Computed values

According to r²SCAN+rVV10, CsSrSbCl6 (P312) has a mean Bader basin volume (Cs) of 39.9 Å³, a mean Bader basin volume (Sr) of 19.0 Å³, a mean Bader basin volume (Sb) of 18.6 Å³ and a mean Bader basin volume (Cl) of 36.8 Å³.